First-principles data

formula, symmetry, theory, volume [Å³ per atom]
Dy₃Pd₂Ga₉, "Immm, no. 71", r²SCAN, 17.8